[HSE06 with spin–orbit coupling] beta-tantalum oxynitride, electrons: (PF/τ)_max (300 K, abs(S) ≥ 100 μV/K) = 3.7 ×10¹⁰ W/(m K² s)
[r²SCAN+rVV10 shifted to the HSE06 gap] BaAg₂SiTeSe₃ (P1): refractive index at 589 nm for light polarized at 39° to a = 2.76, n (λ = 589 nm, E at 33° to b) = 2.96, principal refractive index at 589 nm (axis inclined 48° to c) = 3.05
[r²SCAN+rVV10] (312)-oriented CdAl₄Sb₄S surface (I-4): γ_surf = 0.64 J/m2
[r2SCAN meta-GGA] TlAgZnF₆ (P-31c): average on-site harmonic force constant for thallium = 284 N/m, average on-site harmonic force constant for silver = 53 N/m, average on-site harmonic force constant for zinc = 170 N/m, average on-site harmonic force constant for fluorine = 91 N/m
[r2SCAN meta-GGA] Rb₆PoO₆ (R-3): splitting of the top two valence bands = 0.00 eV
[r2SCAN meta-GGA] niobium phosphide (NbP) (I4₁md): first moment of the normalized phonon density of states = 273 1/cm, Debye temperature from the mean phonon frequency = 524 K, largest phonon band gap = 31 1/cm, ZPE = 50.8 meV per atom, specific heat at constant volume at 298 K = 0.346 J g⁻¹ K⁻¹
[rev-vdW-DF2] δ-AuSn, +1% uniaxial strain along [0001], other dimensions held: lowest optical phonon frequency at Γ (imaginary shown as negative) = 47.77 1/cm
[SCAN+rVV10] LaNiAs₂ (P4/nmm), +1% biaxial strain in the (001) plane: calculated energy band gap = 0.00 eV
[r2SCAN meta-GGA] Lu₇Pd₂Te₂ (Imm2): imaginary part of the dielectric constant due to interband transitions at 0.5 eV = 43, imaginary part of the dielectric constant due to interband transitions at 0.75 eV = 30, imaginary part of the dielectric constant due to interband transitions at 1 eV = 25, imaginary part of the dielectric constant due to interband transitions at 1.25 eV = 21, imaginary part of the dielectric constant due to interband transitions at 1.5 eV = 21, imaginary part of the dielectric constant due to interband transitions at 2 eV = 13
[SOGGA] Lu10CuAu (I4/mmm), -1.2% uniaxial strain along [001]: density of states within about 0.4 eV of the Fermi energy = 1.252 states/eV per atom, strain energy = 0.803 meV per atom, longitudinal stress in uniaxial tension (+) or compression (−) = -0.635 GPa
[r2SCAN meta-GGA] Ca₂Au₄Ga₃Sn (P-4m2): imaginary part of the dielectric constant due to interband transitions at 3 eV = 7.8, imaginary part of the dielectric constant due to interband transitions at 5 eV = 6.2
[r²SCAN+D4] LiCd₂GaS₄ (I-42m): volume per atom = 22.4 A^3/atom
[HSE06 hybrid DFT] CaMn₂PN (Cmcm): clamped-ion dielectric permittivity ε(∞) = 11.3, index of refraction = 3.36, refractive index anisotropy (Δn) = 0.323, below-bandgap Fresnel reflectance = 0.293, electronic polarisability = 13.4 Å³ per formula unit
[rev-vdW-DF2] UNI (P4/nmm): heat of formation = -1.53 eV/atom
[PBEsol+SOC] Sc₃MnPb₂ (P-3m1): density of states within about 0.4 eV of the Fermi energy = 0.984 states/eV per atom, highest spin magnetic moment among all atomic sites = 3.241 μB, maximum on-site orbital magnetic moment (absolute value) = 0.040 μB
[r2SCAN meta-GGA] perovskite YTiO₃ (Pnma), Si on the O site (4-fold site), 1 in 24: unit cell dimension a = 5.453 Å, lattice constant b = 8.242 Å, unit-cell edge length c = 5.381 Å, doped-site bond distance d_avg, averaged over the 4 nearest neighbours = 2.548 Å, relative variation of the volume per atom = 5.115 %
[r2SCAN meta-GGA] RbH2PO4·H2O (P21/c): electron Fröhlich coupling constant = 3.89, polaron binding energy for electrons = 183 meV, electron polaron effective mass = 1.2 m_e, hole–LO-phonon Fröhlich coupling α_h = 23.2, average LO phonon energy = 45 meV
[r²SCAN+U] Cs₃Mn₃V₄O₁₆ (P-1): average QTAIM atomic volume of Cs = 35.6 Å³, average QTAIM atomic volume of Mn = 7.9 Å³, average QTAIM atomic volume of V = 7.7 Å³, average QTAIM atomic volume of O = 16.7 Å³
[GGA-PBEsol] La₂Pd₃Ge (R-3m): volume per atom = 19.3 A^3/atom
[r²SCAN+rVV10] hexagonal MoTe₂(0001) covered by rhombohedral InSe(0001), lattice match 2: work of interfacial separation = 0.246 J/m2, shortest film–substrate distance = 3.68 Å, interface dipole potential step ΔV = 0.0773 eV
[r²SCAN+rVV10] chromium silicon telluride (CrSiTe₃) (R-3): average on-site harmonic force constant for chromium = 131 N/m, average on-site harmonic force constant for silicon = 213 N/m, average on-site harmonic force constant for tellurium = 111 N/m
[r2SCAN meta-GGA] La₃Ge₂ (P4/mbm): theoretical density = 6.44 g/cc
[r2SCAN meta-GGA] (114)-oriented Dy₅Zn₃ surface (I4/mcm): γ_surf = 1.16 J/m2
[HSE06 hybrid DFT] ordered Sc₀.₂In₀.₆Al₀.₂N (R3m) (remark: without LO-TO splitting): top zone-centre optical mode = 755 1/cm